According to r²SCAN+SOC, SnSr₄Te₅ (No. 139) (remark: The undoped crystal's own electrons and holes change the coefficient by 10 μV/K or more up to 10¹⁸ per cm³ at 900 K, and the second set's often at heavier doping and lower temperature too. Those values hang on the gap, and on giving electrons and holes the same relaxation time. r2SCAN usually makes a gap too narrow. HSE06 gives these bands a gap of 1.07 eV) has a thermoelectric power of the undoped crystal at 600 K of 28 μV/K and a thermoelectric power of the undoped crystal at 900 K of -20 μV/K.